Computed values

LaCuSnSe<sub>3</sub> (lanthanum copper tin selenide) (Pnma) by DFT-r2SCAN → number of electrons in occupied 5d states per La atom 1.8, number of electrons in occupied 4f states per La atom 0.2, VBM-referenced center of mass of the occupied La 4f partial DOS -1.59 eV, number of electrons in occupied 3d states per Cu atom 9.8, VBM-referenced center of mass of the occupied Cu 3d partial DOS -1.82 eV, number of electrons in occupied 5s states per Sn atom 1.9
K<sub>2</sub>ThTe<sub>3</sub>O<sub>12</sub> (Pnma) by DFT-r2SCAN → number of electrons in occupied 3p states per K atom 6.0, VBM-referenced center of mass of the occupied K 3p partial DOS -10.77 eV, number of electrons in occupied 6d states per Th atom 1.3, VBM-referenced center of mass of the occupied Th 6d partial DOS -2.75 eV, number of electrons in occupied 5f states per Th atom 0.6, VBM-referenced center of mass of the occupied Th 5f partial DOS -1.37 eV